[r2SCAN+rVV10] trigonal Rb3Ag2SnCl9 (space group No. 164): unit cell volume = 416.6 Å³, number of atoms in the cell = 15
[SevenNet-l3i5 (machine-learned potential)] hexagonal CsEuS2 (space group No. 194): volume of the conventional unit cell = 253.5 Å³, number of atoms in the cell = 8
[r²SCAN] cubic NiPtCuAl (space group No. 216): unit cell volume = 202.1 Å³, number of atoms in the cell = 16, volume per atom = 12.63 Å³
[r²SCAN] Y4MgSi3 (space group P-31m): volume of the conventional unit cell (16 atoms) = 377.6 Å³
[PBEsol] rhombohedral CdAuAlS4 (space group No. 160): volume of the conventional unit cell (hexagonal axes, Z = 3) = 437.1 Å³
[r²SCAN] In5NAs2Sb2 (space group R3m): unit cell volume (hexagonal axes) = 849.7 Å³, number of formula units Z = 3
[PET-OMat-S (machine-learned potential)] rhombohedral Li2IrMoO6 (space group No. 148): conventional cell volume (hexagonal axes, Z = 3) = 308.2 Å³
[r2SCAN+rVV10] Cr2SnS4 (space group P2/m): unit-cell volume = 140.0 Å³, number of atoms in the cell = 7
[PBE] orthorhombic barium dihydroxide (space group No. 19): unit cell volume (Z = 4) = 262.8 Å³
[SevenNet-0 (machine-learned potential)] tetragonal BiCuSeO (space group No. 129): cell volume V = 141.4 Å³, number of atoms in the cell = 8
[SevenNet-l3i5 (machine-learned potential)] Fe2Pt3 (space group Fdd2): unit cell volume = 567.1 Å³, number of atoms in the cell = 40
[PBEsol] monoclinic Ag6In (space group No. 12): volume of the conventional unit cell (14 atoms) = 241.8 Å³
[WC] delafossite silver indium oxide (space group No. 166): unit cell volume (hexagonal axes, 12 atoms) = 179.1 Å³
[r²SCAN] cubic ordered SrHf0.5Zr0.5O3 (space group No. 225): unit-cell volume = 564.7 Å³, number of atoms in the cell = 40
[PET-OMat-S (machine-learned potential)] Cd2SSe (space group P-4m2): volume of the unit cell = 111.9 Å³, number of formula units Z = 1, volume per atom = 27.97 Å³
[WC] cubic ScRuNiSn (space group No. 216): volume of the unit cell = 248.2 Å³, number of atoms in the cell = 16, volume per atom = 15.51 Å³
[r2SCAN+rVV10] monoclinic NH4K6Na4Tl4Be6AlF30 (space group No. 8): unit cell volume = 1458 Å³, number of formula units Z = 2
[r²SCAN] orthorhombic Y2In2AlSn3 (space group No. 47): unit-cell volume = 195.2 Å³, number of atoms in the cell = 8, volume per atom = 24.40 Å³
[PBEsol] rhombohedral Ba2BiSbO6: unit cell volume (hexagonal axes, 30 atoms) = 466.8 Å³
[r2SCAN+rVV10] tetragonal Yb4Sb2O (space group No. 139): unit cell volume (Z = 2) = 338.5 Å³
[r2SCAN+rVV10] tetragonal tin difluoride (space group No. 127): cell volume = 99.00 Å³, number of formula units Z = 2, volume per atom = 16.50 Å³
[r²SCAN] trigonal Al3NiRh (space group No. 156): unit cell volume (Z = 1) = 72.40 Å³, volume per atom = 14.48 Å³
[r2SCAN+U] tetragonal La2Ti3O9 (space group No. 123): unit cell volume (14 atoms) = 177.1 Å³
[r²SCAN] monoclinic Li4Pb2S5O (space group No. 8): unit-cell volume = 497.3 Å³, number of formula units Z = 2